Crystal & Symmetry & Method & Remark & Result \\
\hline
MoGe3P5 & P63/mmc & r2SCAN & - & magnetic moment per formula unit 0.00 μB \\
Rb4K2Mn2O5 & P42/mnm & r2SCAN & - & magnetic moment 0.00 μB per formula unit \\
TiTaGeSi3 & C2 & r2SCAN & - & net moment per formula unit 0.00 μB \\
CeCo3Cu2 & P6/mmm & r2SCAN & - & net magnetic moment 3.22 μB/formula unit \\
Ac2TeSe & Fd-3m & r²SCAN+rVV10 & - & magnetic moment per formula unit 0.00 μB \\
TiFe & Cmmm & r2SCAN & doubtful & net moment 0.62 μB/formula unit \\
K5AuCl4 & C2/m & rev-vdW-DF2 & - & net magnetic moment 0.00 μB per formula unit \\
Zr2Rh & I4/mcm & r2SCAN & - & total spin moment 0.00 μB per formula unit \\
Mg(OH)Cl & R3m & rev-vdW-DF2 & - & net magnetic moment 0.00 μB/formula unit \\
Pd8Pb & I4/mmm & r2SCAN & - & magnetic moment per formula unit 0.00 μB \\
LiCaSn4 & P4/mmm & r2SCAN & - & net magnetic moment 0.00 μB per formula unit \\
Zr3NiCu2 & Cmmm & r2SCAN & - & total magnetic moment 0.00 μB per formula unit \\
Cu2ZnSiTeSe3 & P1 & r2SCAN & - & net magnetic moment 0.00 μB/formula unit \\
Ca4TlPb3 & Im-3m & r2SCAN & - & total magnetic moment per formula unit 0.00 μB \\
KPu2SnCl8 & P2/m & r²SCAN+U & - & total spin moment 11.00 μB per formula unit \\
Ni2CoTe4 & Imma & r2SCAN & - & total magnetic moment 0.00 μB per formula unit \\
Mn5Ge & Cmmm & r2SCAN & the magnetic order is undecided & magnetic moment 2.40 μB/formula unit \\
K4TiMn2As4 & I-42m & r²SCAN+rVV10 & - & net magnetic moment 0.00 μB/formula unit \\
Sc3AsTe3 & P21/m & r²SCAN+rVV10 & - & magnetic moment 0.00 μB/formula unit \\
CaWO4 & I41/a & r²SCANh & - & magnetic moment 0.00 μB per formula unit \\
AgZn3 & P63/mmc & r2SCAN & - & magnetic moment 0.00 μB/formula unit \\
CsRbNi2Cl6 & P-6m2 & rSCAN & another spin order may be lower & magnetic moment per formula unit 4.0 μB \\
Ca4Ga6O13 & I-43m & r2SCAN & - & net magnetisation per formula unit 0.00 μ_B \\
TiCu3 & P4/mmm & LDA (VWN) & doubtful & total magnetic moment per formula unit 0.35 μB \\
δ′-Ti2N & I41/amd & PBEsol & - & net moment 0.00 μB/formula unit \\
MnP-type NiSi & - & r2SCAN & - & magnetic moment per formula unit 0.00 μB \\
ScPtCoIn & F-43m & GAM & other calculations of this phase find no net moment & net magnetic moment 1.11 μB/formula unit \\
Sr2La2MgMnO8 & C2/m & r²SCAN+U & - & magnetic moment 0.00 μB/formula unit \\
cubic perovskite KMnF3 & Pm-3m & SCAN & in its own antiferromagnetic order & total magnetic moment per formula unit 0.00 μB \\
LiCrS2 & R3m & r2SCAN & - & magnetic moment 0.00 μB/formula unit \\
NiO & F-43m & LDA & another spin order may be lower & magnetic moment 1.22 μB/formula unit \\
V2W3Hg & P4/nmm & r2SCAN & the magnetic order is undecided & magnetic moment per formula unit 0.00 μB \\